Crystal; Space group; Functional; Result
CsYP2Se7; C2, No. 5; r2SCAN+rVV10; "effective mass of holes in a direction inclined at 5° to [101] 1.5 m₀; effective mass of holes in a direction inclined at 23° to [10−1] 2.2 m₀; hole mass along the b-axis 2.2 m₀"
CaCu2Sb2; I4/mmm, No. 139; DFT-r2SCAN; "unscreened Drude plasma frequency ħω_p 4.23 eV; unscreened plasma energy (minimum over polarisation directions) 4.04 eV; energy of the lowest plasmon mode 13.96 eV; solar-weighted absorptance of an optically thick sample 50 %; spectral width of the hyperbolic regime 0.00 eV"
AcMg6In2; P4/mmm, No. 123; DFT-r2SCAN; "mean Bader effective charge Q_B of Ac 1.54 e; mean Bader effective charge Q_B of Mg 0.51 e; mean Bader effective charge Q_B of In -2.31 e"
Sr2CaPdPt8; R-3m, No. 166; DFT-r2SCAN; "Re ε_r at 633 nm wavelength -8.5; Im(ε) at 633 nm 21"